DFT results

compound; symmetry; method; result
Sr4PbSe5; I4/m; PBEsol; "unit cell volume 590.3 Å³; number of formula units Z 2"
ordered PbSe₀.₇₅Te₀.₂₅; Fmmm, #69; PET-OMat-S (machine-learned potential); "unit cell volume 2007 Å³; number of atoms in the cell 64"
ordered Ga₀.₇₅Sc₀.₁₂₅In₀.₁₂₅N; R3̄m, #166; PBE; "cell volume (hexagonal axes) 499.1 Å³; number of atoms in the cell 48"
Pd₂SrAs₂; I4/mmm, #139; BLYP; "unit cell volume 222.0 Å³; number of formula units Z 2"